RbAlMo2O8 (space group P-3m1) by r²SCAN → formation energy -2.44 eV atom⁻¹
La2IrGe3 (space group P6/mmm) by r²SCAN → formation energy -0.94 eV atom⁻¹
InGaNSb (space group Pm) by GGA-PBEsol → formation energy 0.04 eV atom⁻¹
WMoPt2 (space group P4/mmm) by RPA@r2SCAN → formation energy -0.26 eV atom⁻¹
PbSnSe2 (space group P4/mmm) by r2SCAN+rVV10 → formation energy -0.55 eV atom⁻¹
AgSn4 (space group Ccce) by optB86b-vdW → formation energy -0.02 eV atom⁻¹
calcite-type BaCO3 by r²SCAN → formation energy -2.38 eV atom⁻¹ [experiment: BaCO3 (witherite, Pnma): formation enthalpy -1219 kJ/mol (298 K)]
Ge2V3S6 (space group R-3) by r²SCAN → formation energy -0.89 eV atom⁻¹
Ba4NiO5 (space group P4/nmm) by r2SCAN+U → formation energy -2.51 eV atom⁻¹
Sr3Lu4O9 (space group R3) by r²SCAN → formation energy -3.50 eV atom⁻¹
CrRuIr6 (space group P4/mmm) by r²SCAN → formation energy -0.13 eV atom⁻¹
Mn22CuB6 (space group Fm-3m) by r²SCAN → formation energy -0.16 eV atom⁻¹
Ta5WCo4 (space group P4/mmm) by r²SCAN → formation energy 0.02 eV atom⁻¹
NbPN3 (space group Amm2) by r²SCAN → formation energy -0.73 eV atom⁻¹
Sc2In2GaN5 (space group R-3m) by revTPSS (remark: doubtful: it includes the strain energy of another functional's geometry) → formation energy -0.70 eV atom⁻¹
YAg3Sc2Te6 (space group C2/m) by r2SCAN+rVV10 → formation energy -0.92 eV atom⁻¹